Computed values

DD-RSH-CAM predicts that a missing oxygen atom (v_O) in rhombohedral In3AlO6 (R-3, no. 148) (site 18f at 0.02 0.2 0.4) (remark: further charges may be stable) has a (+2/+1) CTL above the VBM of 3.65 eV, a (+2/+1) CTL below the CBM of 0.90 eV, a (+1/0) CTL above the VBM of 3.69 eV and a (+1/0) CTL below the CBM of 0.85 eV.

DD-RSH-CAM gives a magnesium interstitial (Mg_i) in o-hafnium dioxide (Pca2_1, no. 29) (remark: further charges may be stable) a (+2/+1) CTL above the VBM of 5.81 eV and a (+2/+1) CTL below the CBM of 1.37 eV.

DD-RSH-CAM predicts that interstitial H in Zn5Se4S (R3m) has a (+1/-1) CTL above the VBM of 2.08 eV and a (+1/-1) CTL below the CBM of 1.00 eV.

HSE06 gives a fluorine–titanium defect pair (F_O–Ti_Zr) in monoclinic zirconium oxide (P2_1/c, no. 14) a (+1/0) CTL above the VBM of 3.39 eV, a (+1/0) CTL below the CBM of 1.82 eV, a (0/-1) CTL above the VBM of 4.80 eV and a (0/-1) CTL below the CBM of 0.40 eV.

r²SCAN gives a chlorine interstitial (Cl_i) in O66.67Sn33.33 glass (mean over sites) (remark: the same calculation in HSE06 failed its lab check; a learned potential made the glass) a (+1/0) CTL above the VBM of 1.40 eV, a (0/-1) CTL above the VBM of 0.97 eV and a (+1/-1) CTL above the VBM of 1.19 eV.

r2SCAN with HSE06 band edges gives a native silicon interstitial (Si_i) in alpha-magnesium orthosilicate (remark: further charges may be stable) a (+4/+3) CTL above the VBM of 3.01 eV, a (+4/+3) CTL below the CBM of 3.69 eV, a (+3/+2) CTL above the VBM of 3.09 eV, a (+3/+2) CTL below the CBM of 3.61 eV, a (+2/+1) CTL above the VBM of 4.79 eV and a (+2/+1) CTL below the CBM of 1.91 eV.

r2SCAN with HSE06 band edges gives a substitutional fluorine impurity at the oxygen site (F_O) in tetragonal NdBi2O4I (P4/mmm, no. 123) (remark: further charges may be stable; 4f levels left out) a (+1/0) CTL above the VBM of 2.04 eV and a (+1/0) CTL below the CBM of 0.00 eV.

r2SCAN with HSE06 band edges gives a missing boron atom (v_B) in orthorhombic MgSi2B12 (Pnma, no. 62) (site 4c at 0.35 0.25 0.35) a (+1/0) CTL above the VBM of 0.91 eV, a (+1/0) CTL below the CBM of 1.73 eV, a (0/-1) CTL above the VBM of 1.57 eV, a (0/-1) CTL below the CBM of 1.07 eV, a (-1/-2) CTL above the VBM of 2.12 eV and a (-1/-2) CTL below the CBM of 0.52 eV.

r2SCAN with HSE06 band edges gives a substitutional chlorine impurity at the sulfur site (Cl_S) in rhombohedral Cu4Zr7S16 (R3m, no. 160) (site 9b at 0.17 0.83 0.02) a (+1/0) CTL above the VBM of 1.08 eV and a (+1/0) CTL below the CBM of 0.01 eV.

r²SCAN gives a tin–vacancy defect pair (Sn_In–v_O) in cubic indium sesquioxide a (+3/+1) CTL above the VBM of 1.31 eV.

HSE06 gives Sb on Ge's site in Na4GeO4 (P-1) a (+1/0) CTL above the VBM of 3.40 eV, a (+1/0) CTL below the CBM of 1.26 eV, a (0/-1) CTL above the VBM of 3.47 eV and a (0/-1) CTL below the CBM of 1.19 eV.

DD-RSH-CAM predicts that a substitutional oxygen impurity at the phosphorus site (O_P) in cubic In8As7P (F-43m, no. 216) (remark: further charges may be stable) has a (+1/0) CTL above the VBM of 0.58 eV and a (+1/0) CTL below the CBM of 0.00 eV.

r2SCAN with HSE06 band edges gives a substitutional gallium impurity at the tin site (Ga_Sn) in tetragonal Ta2RuPtSn2 (I-42d, no. 122) a (0/-1) CTL above the VBM of 0.02 eV and a (0/-1) CTL below the CBM of 1.43 eV.

HSE06 predicts that a hydrogen interstitial (H_i) in trigonal Cd2SeS (P3m1, no. 156) has a (+1/0) CTL above the VBM of 1.71 eV and a (+1/0) CTL below the CBM of 0.02 eV.

HSE06 predicts that a substitutional tellurium impurity at the antimony site (Te_Sb) in orthorhombic Ca5Ga2Sb6 (Pbam, no. 55) (site 4h at 0.16 0.09 0.5) has a (+1/0) CTL above the VBM of 0.36 eV and a (+1/0) CTL below the CBM of 0.01 eV.

HSE06 gives S vacancy in RhSF (P3m1) (remark: further charges may be stable) a (0/-1) CTL above the VBM of 0.66 eV, a (0/-1) CTL below the CBM of 1.39 eV, a (-1/-2) CTL above the VBM of 1.88 eV and a (-1/-2) CTL below the CBM of 0.17 eV.